Calculated properties

MnFe3 in Imm2 was studied in r2SCAN, where its width of hyperbolic range equals 0.00 eV and its mean interband ε2 from 800 to 2500 nm equals 20.
Within r2SCAN, SrPt2GaSn in P21/m is found to have a width of hyperbolic range of 0.00 eV and a mean interband ε2 from 800 to 2500 nm of 38.